First-principles data

1. aluminium oxide(010) slab [C2/c], film 8.6 angstroms in thickness: GGA-PBEsol surface ionization potential (IP) 7.08 eV
2. SnPt2O6, neutral O vacancy (V_O) (next to 1 Pt and 2 Sn) in a sheet, supercell of 27 atoms: GGA-PBEsol (remark: doubtful) ionization potential (IP) 6.72 eV
3. Cu2ZnSiSe3S [Cm], (11-1) surface, ending in half a plane of Zn over Se, from the bulk band edges: HSE06 surface ionization potential (IP) 5.43 eV
4. Sr4BiPO(100) slab [I4mm], Sr4BiPO termination above Sr4BiPO, from the bulk band edges: r2SCAN+rVV10 surface ionization potential (IP) 3.50 eV
5. Ag2HgGeTe3S(110) slab [Cm], half a layer of Te termination above Hg, from the bulk band edges: r2SCAN+rVV10 surface ionization potential (IP) 5.08 eV
6. Ba2TmInSe5(100) slab [Cmc21], half a layer of Ba2TmInSe5 termination above Ba2TmInSe5, from the bulk band edges: HSE06 (remark: 4f levels left out) surface ionization potential (IP) 5.28 eV
7. iron(II) pyrophosphate(010) slab [P21/c], film 14.7 angstroms in thickness: r2SCAN+rVV10 surface ionization potential (IP) 4.18 eV
8. Hg3ZnSe4 [I-42m], (100) surface, 15.0 Å film: HSE06 surface ionization potential (IP) 6.56 eV